Task: estimate the r2SCAN+rVV10 result for InGa2Bi2 [P4/mbm, No. 127].
Answer: distance to the convex hull 174 meV atom⁻¹, cohesive energy 2.60 eV/atom, Fermi-level density of states 0.40 per eV per atom, unenhanced Sommerfeld coefficient γ 4.65 mJ/(mol K²), crystal density 8.74 g/cm³ and formation energy per atom including spin-orbit coupling 0.161 eV/atom

Task: estimate the PBEsol+DMFT result for BaNb5O8 [P4/m] (-0.75% biaxial strain in the (001) plane).
Answer: electronic specific heat coefficient Cel/T 4.91 mJ/(mol K²)

Task: estimate the r2SCAN meta-GGA result for ScHfC [Pmmn, No. 59].
Answer: distance to the convex hull 45 meV atom⁻¹, cohesive energy 6.69 eV/atom, Fermi-level density of states 0.62 per eV per atom, unenhanced Sommerfeld coefficient γ 4.38 mJ/(mol K²), crystal density 7.71 g/cm³ and formation energy per atom including spin-orbit coupling -0.688 eV/atom

Task: estimate the PBEsol+DMFT result for the (001) face of NiAu2Zn2 [C2/m, No. 12] (10.6 Å film).
Answer: electronic specific heat coefficient Cel/T 6.990 mJ/(mol K²)

Q: What does PBEsol+DMFT give for Mo6SnPb [Pm-3, No. 200]?
A: The electronic specific heat coefficient Cel/T is 12.072 mJ/(mol K²).

Task: estimate the r2SCAN meta-GGA result for LaScIn2 [Fm-3m, No. 225].
Answer: distance to the convex hull 71 meV atom⁻¹, cohesive energy 3.73 eV/atom, Fermi-level density of states 0.55 per eV per atom, unenhanced Sommerfeld coefficient γ 5.20 mJ/(mol K²) and crystal density 6.41 g/cm³

Q: What does r2SCAN meta-GGA give for ScAl5N6 [P31m, No. 157]?
A: The minimum optical phonon frequency ω_min at the Γ point (imaginary modes negative) is 233.4 cm^-1, the coefficient of linear expansion at room temperature averaged over the three principal axes is 3.042 ppm/K, the macroscopic Grüneisen parameter at room temperature is 0.764, the heat capacity at constant pressure (300 K) is 187.4 J/(mol K) and the standard entropy at 298.15 K is 130.3 J/(mol K).

Q: What does DFT (PBEsol) give for PdGa [P213]?
A: The minimum optical phonon frequency ω_min at the Γ point (imaginary modes negative) is 98.37 cm^-1, the coefficient of linear expansion at room temperature averaged over the three principal axes is 12.98 ppm/K, the macroscopic Grüneisen parameter at room temperature is 2.227, the heat capacity at constant pressure (300 K) is 49.26 J/(mol K) and the standard entropy at 298.15 K is 71.48 J/(mol K).

Task: estimate the r2SCAN meta-GGA result for LiLa2Ir4Ge3 [P-4m2].
Answer: distance to the convex hull 0.0 meV atom⁻¹, cohesive energy 5.77 eV/atom, Fermi-level density of states 0.47 per eV per atom, unenhanced Sommerfeld coefficient γ 11.0 mJ/(mol K²), crystal density 11.47 g/cm³ and formation energy per atom including spin-orbit coupling -0.799 eV/atom

Task: estimate the r2SCAN meta-GGA result for Zr2ZnAl [P4/mmm].
Answer: distance to the convex hull 64 meV atom⁻¹, cohesive energy 4.49 eV/atom, Fermi-level density of states 0.86 per eV per atom, unenhanced Sommerfeld coefficient γ 8.08 mJ/(mol K²) and crystal density 6.09 g/cm³

Task: estimate the r2SCAN meta-GGA result for a-W61Zr13Ti9Si17 (at.%) (remark: a learned potential made the glass).
Answer: DOS(EF) 0.64 per eV per atom and unrenormalized Sommerfeld coefficient γ 1.8 ×10⁻⁴ k_B/K per atom

Q: What does r2SCAN meta-GGA give for CuAuIn [Imma]?
A: The distance to the convex hull is 123 meV atom⁻¹, the cohesive energy is 3.30 eV/atom, the Fermi-level density of states is 0.29 per eV per atom, the unenhanced Sommerfeld coefficient γ is 2.04 mJ/(mol K²), the crystal density is 11.96 g/cm³ and the formation energy per atom including spin-orbit coupling is -0.074 eV/atom.

Q: What does r2SCAN+rVV10 give for Sr2ThHfP4 [P2/m, No. 10]?
A: The distance to the convex hull is 43 meV atom⁻¹, the cohesive energy is 5.36 eV/atom, the Fermi-level density of states is 0.008 per eV per atom, the unenhanced Sommerfeld coefficient γ is 0.16 mJ/(mol K²), the crystal density is 5.89 g/cm³ and the formation energy per atom including spin-orbit coupling is -1.475 eV/atom.

Task: estimate the DFT (PBEsol) result for Li4Al4SiGe3 [P-43m, No. 215].
Answer: coefficient of linear expansion at room temperature averaged over the three principal axes 12.80 ppm/K, macroscopic Grüneisen parameter at room temperature 1.163, heat capacity at constant pressure (300 K) 263.2 J/(mol K) and standard entropy at 298.15 K 281.0 J/(mol K)

Task: estimate the PET-OMat, harmonic, at constant volume, on a structure that the potential relaxed and DFT didn't result for LaCo2F7 [P21, No. 4].
Answer: MLIP harmonic CV(298 K) 221 J/(mol K)

Q: What does r2SCAN meta-GGA give for La2Ni6GaSi [C2/m, No. 12]?
A: The distance to the convex hull is 67 meV atom⁻¹, the cohesive energy is 4.77 eV/atom, the Fermi-level density of states is 0.66 per eV per atom, the unenhanced Sommerfeld coefficient γ is 15.6 mJ/(mol K²) and the crystal density is 7.31 g/cm³.